With r2SCAN+rVV10, we obtain for lithium zirconium chloride (space group No. 148) a nearest neighbours (Zr–Cl) of 2.48 Å and a nearest neighbours (Li–Cl) of 2.55 Å.
Calculations on Fe1 Mo2 O8 Tl1 (space group No. 164) with r2SCAN+U yield a sizes of spin moments (with spin-orbit coupling, Fe) of 4.05 μB.
Calculations on Ba2 Bi1 Nb1 O6 (space group No. 12) (uniaxial strain ε = +0.8% along [001]) with PBEsol yield an energy relative to the unstrained cell of 0.502 meV/atom and a uniaxial stress, positive in tension of 1.289 GPa.
With HSE06, we obtain for La4 O12 Zr3 (space group No. 1) an electronic permittivity of 4.15, a refractive index of 2.04, a birefringence of 0.040, a reflectance below the gap of 0.117 and an electronic polarisability of 34.1 Å³ per formula unit.